Simulation summary

formula; symmetry; case; method; isomer shift against a source of ¹⁸⁹Ir (Os) [mm/s]
Cs₆OsP₄; P6₃mc, hexagonal; osmium-189 Mössbauer spectra; r2SCAN+rVV10; -1.27